First-principles data

crystal; symmetry; method; result
Bi2ScSbSe2Te4; #6; SevenNet-0+D3(BJ) (machine-learned potential); "cell volume V 300.0 Å³; number of atoms in the cell 10; volume per atom 30.00 Å³"
NaLi3Te2; #224; PET-OMAD-S (machine-learned potential); "cell volume V 302.5 Å³; number of formula units Z 2"
wurtzite SnC; #186; DFT (PBE); "cell volume V (4 atoms) 65.68 Å³; volume per atom 16.42 Å³"
BaAuAs; #194; DFT (PBEsol); "cell volume V 161.1 Å³; number of formula units Z 2; volume per atom 26.85 Å³"
Ca3Cu7Ga2; #166; r2SCAN meta-GGA; "cell volume V (hexagonal axes) 592.6 Å³; number of formula units Z 3; volume per atom 16.46 Å³"
LiMg2AlSe4; #121; HSE06 hybrid DFT; "cell volume V (Z = 2) 398.9 Å³; volume per atom 24.93 Å³"
SiSn; #40; MS2; "cell volume V 430.6 Å³; number of formula units Z 8"
Co2CuAg4Al; P4mm; EAM (force field); cell volume V (Z = 1) 120.3 Å³
InGaAlN3; P3m1; PET-OMat-S (machine-learned potential); "cell volume V (Z = 1) 62.34 Å³; volume per atom 10.39 Å³"
WMoO3; #161; r2SCAN+U; "cell volume V (hexagonal axes) 359.7 Å³; number of atoms in the cell 30"
NaCoPO4; #14; r2SCAN+U; "cell volume V 386.7 Å³; number of atoms in the cell 28"
CsPaO3; #227; r2SCAN meta-GGA; "cell volume V 1604 Å³; number of formula units Z 16"